Calculated properties

Crystal & Symmetry & Theory & Result \\
\hline
Zr$_{3}$Zn$_{4}$Se & #140 & r2SCAN & nearest-neighbour Zn–Zn distance 2.46 angstrom; shortest Zr–Se bond length 2.58 angstrom \\
SrCaZnSbAs & #36 & r2SCAN+rVV10 & shortest Zn–As bond length 2.63 angstrom; shortest Zn–Sb bond length 2.68 angstrom; shortest Ca–As bond length 2.97 angstrom; shortest Sr–As bond length 3.23 angstrom \\
SrAu$_{2}$F$_{8}$ & #97 & r2SCAN & shortest Au–F bond length 1.93 angstrom; shortest Sr–F bond length 2.52 angstrom \\
Cs$_{2}$PaU$_{3}$O$_{12}$ & #166 & r2SCAN & shortest U–O bond length 2.07 angstrom; shortest Pa–O bond length 2.17 angstrom; shortest Cs–O bond length 3.47 angstrom \\
Sr(BF4)3 & P63/m & r2SCAN & shortest B–F bond length 1.38 angstrom; shortest Sr–F bond length 2.50 angstrom \\
Ni2PdF8 & C2/m & r2SCAN+U & shortest Pd–F bond length 1.92 angstrom; shortest Ni–F bond length 1.95 angstrom \\
MgZnAl$_{14}$ & #38 & r2SCAN & nearest-neighbour Al–Al distance 2.80 angstrom; shortest Zn–Al bond length 2.80 angstrom; shortest Mg–Zn bond length 2.82 angstrom \\
CsRb$_{2}$Bi & #225 & r2SCAN+rVV10 & shortest Cs–Rb bond length 3.88 angstrom; shortest Rb–Bi bond length 3.88 angstrom \\
LaSi (lanthanum monosilicide) & #63 & r2SCAN & nearest-neighbour Si–Si distance 2.48 angstrom; shortest La–Si bond length 3.15 angstrom \\
Sr$_{2}$Pd$_{5}$Ag$_{5}$ & #47 & r2SCAN & shortest Pd–Ag bond length 2.74 angstrom; nearest-neighbour Ag–Ag distance 2.78 angstrom; shortest Sr–Ag bond length 3.15 angstrom \\
Cs2Cu2VTe4 & C222 & r2SCAN+rVV10 & shortest V–Te bond length 2.58 angstrom; shortest Cu–Te bond length 2.60 angstrom; shortest Cs–Te bond length 3.85 angstrom \\
C$_{6}$H$_{9}$N$_{3}$OS & #14 & r2SCAN+rVV10 & shortest H–N bond length 1.02 angstrom; shortest H–O bond length 1.04 angstrom; shortest C–H bond length 1.09 angstrom; shortest C–N bond length 1.16 angstrom; shortest C–O bond length 1.31 angstrom; nearest-neighbour C–C distance 1.40 angstrom \\
Ba$_{2}$EuPaO$_{6}$ & #14 & r2SCAN & shortest Pa–O bond length 2.18 angstrom; shortest Eu–O bond length 2.32 angstrom; shortest Ba–O bond length 2.69 angstrom \\
KCuZrSe$_{3}$ & #63 & r2SCAN & shortest Cu–Se bond length 2.40 angstrom; shortest Zr–Se bond length 2.72 angstrom; shortest K–Se bond length 3.29 angstrom \\
Nb2MnRu3 & P63/mmc & r2SCAN & shortest Mn–Ru bond length 2.49 angstrom; shortest Nb–Ru bond length 2.87 angstrom \\
RbSrErBr$_{6}$ & #163 & r2SCAN+rVV10 & shortest Er–Br bond length 2.77 angstrom; shortest Sr–Br bond length 3.03 angstrom; shortest Rb–Br bond length 3.37 angstrom \\
Mg$_{6}$AuBi$_{2}$ & #189 & r2SCAN & shortest Mg–Au bond length 2.76 angstrom; shortest Mg–Bi bond length 2.98 angstrom \\
Rb3TcH8 & I-42m & r2SCAN & shortest Tc–H bond length 1.68 angstrom; shortest Rb–H bond length 2.77 angstrom \\
Rb$_{2}$Pd(NO$_{2}$)$_{2}$Cl$_{2}$ & #64 & r2SCAN & shortest N–O bond length 1.24 angstrom; shortest Pd–N bond length 2.02 angstrom; shortest Pd–Cl bond length 2.34 angstrom; shortest Rb–O bond length 3.06 angstrom \\
La3Ni2Ge7 & Cmmm & r2SCAN & shortest Ni–Ge bond length 2.37 angstrom; shortest La–Ge bond length 3.05 angstrom \\
Au$_{2}$ZnGa$_{2}$ & #164 & r2SCAN & shortest Au–Ga bond length 2.54 angstrom; shortest Au–Zn bond length 2.72 angstrom \\
TlAg3Br6Cl2 & C2/m & r2SCAN+rVV10 & shortest Ag–Cl bond length 2.42 angstrom; shortest Ag–Br bond length 2.69 angstrom; shortest Tl–Br bond length 2.76 angstrom \\
C$_{2}$H$_{9}$BKN & #14 & r2SCAN+rVV10 & shortest C–H bond length 1.09 angstrom; shortest B–H bond length 1.24 angstrom; shortest C–N bond length 1.45 angstrom; shortest K–H bond length 2.67 angstrom \\
RbSr$_{4}$(BO$_{3}$)$_{3}$ & #40 & r2SCAN & shortest B–O bond length 1.36 angstrom; shortest Sr–O bond length 2.51 angstrom; shortest Rb–O bond length 2.96 angstrom \\